First-principles data

Formula  Symmetry  Theory  Remark  Result
NbW2  Fmmm, orthorhombic  r²SCAN  -  volume of the conventional unit cell (Z = 4) 197.5 Å³; volume per atom 16.46 Å³
TlGeI2Cl  Pc  r2SCAN+rVV10  -  volume of the unit cell 361.1 Å³; number of formula units Z 2; volume per atom 36.11 Å³
PdNi3Ge4  Pm, monoclinic  SevenNet-0 (machine-learned potential)  -  unit cell volume 115.1 Å³; number of atoms in the cell 8
CaTiSb2  R3m, rhombohedral  HSE  -  cell volume V (hexagonal axes) 317.4 Å³; number of formula units Z 3; volume per atom 26.45 Å³
HfTi5Cr2N8  I4/mmm  PET-OMat-S (machine-learned potential)  not the ground state  volume of the conventional unit cell 312.5 Å³; number of atoms in the cell 32
CeRu2Sb2  I4/mmm, tetragonal  PET-OMat-S (machine-learned potential)  -  volume of the unit cell (10 atoms) 217.8 Å³; volume per atom 21.78 Å³
Cu2B2S2TeSe  C2, monoclinic  rev-vdW-DF2  -  unit cell volume 269.7 Å³; number of formula units Z 2
SnSi2Ge3  P3m1, trigonal  GGA-PBEsol  -  unit cell volume 141.9 Å³; number of formula units Z 1
HgSO4  Pmn21  r2SCANh  -  unit cell volume 152.9 Å³; number of atoms in the cell 12; volume per atom 12.74 Å³
Zr3PdNiCuAl3  P-6, hexagonal  HSE  -  volume of the conventional unit cell (Z = 1) 150.0 Å³; volume per atom 16.66 Å³
YBiO4  P2/c  HSE  doubtful: this method may have relaxed the cell to another structure than the given one  unit cell volume 155.8 Å³; number of atoms in the cell 12
La3SbTe3  R3c, rhombohedral  GGA-PBEsol  -  conventional cell volume (hexagonal axes, 42 atoms) 1298 Å³
HfTa3Nb4  I41/amd, tetragonal  GGA-PBEsol  -  unit-cell volume (32 atoms) 573.8 Å³
Al8AsP3Sb4  R-3m, rhombohedral  GGA-PBEsol  -  conventional cell volume (hexagonal axes, 48 atoms) 941.5 Å³; volume per atom 19.61 Å³
TiRu3Al2  P-3m1  PW91  -  volume of the unit cell 83.68 Å³; number of atoms in the cell 6
NbRuN2  P-6  GGA-PBEsol  -  unit cell volume (12 atoms) 129.2 Å³
W7Nb  P-4m2, tetragonal  r²SCAN  -  volume of the conventional unit cell (Z = 1) 131.3 Å³
SrCaTiSnO6  I-4  MACE-MPA-0 (machine-learned potential)  -  unit-cell volume (Z = 2) 251.3 Å³
YPd2Si  Pnma, orthorhombic  GGA-PBE  -  conventional cell volume 284.5 Å³; number of atoms in the cell 16
Pb3Si5Ge8  Pmm2  GGA-PBE  -  unit cell volume 412.4 Å³; number of formula units Z 1
AlTaO4  P2/c  GGA-PBE  -  cell volume (Z = 2) 140.5 Å³
Sr2Pd6Cu3Ag  P-6m2, hexagonal  MACE-MPA-0 (machine-learned potential)  -  cell volume V 224.3 Å³; number of atoms in the cell 12; volume per atom 18.69 Å³
3R-Fe2Ga2S5  -  r2SCAN+rVV10  -  unit cell volume (hexagonal axes) 511.9 Å³; number of atoms in the cell 27; volume per atom 18.96 Å³
CoRhPdZn  F-43m, cubic  r²SCAN  -  unit-cell volume (16 atoms) 215.4 Å³
Fe4Co6Mn5Ni  Fmmm, orthorhombic  MEAM (force field)  -  conventional cell volume (64 atoms) 738.3 Å³
IrCo7  R-3m  r²SCAN  -  conventional cell volume (hexagonal axes, Z = 3) 276.7 Å³
Hg3SbI3  Pm, monoclinic  PBEsol+D3(BJ)  -  unit cell volume (Z = 1) 237.5 Å³; volume per atom 33.93 Å³
Rb2BrI  P4/mmm  PET-OMat-S (machine-learned potential)  -  volume of the unit cell 164.7 Å³; number of atoms in the cell 4
CsLiCaS2  I-4m2, tetragonal  r²SCAN  -  unit cell volume (10 atoms) 293.9 Å³
SnPb3GeSi  Cm, monoclinic  r²SCAN  -  unit cell volume 398.1 Å³; number of atoms in the cell 12; volume per atom 33.18 Å³
GeMoSe3Te  Pm, monoclinic  rev-vdW-DF2  -  volume of the unit cell (Z = 1) 140.8 Å³
Ag6TaNbS8  P-4m2, tetragonal  r²SCAN  -  cell volume 444.8 Å³; number of formula units Z 1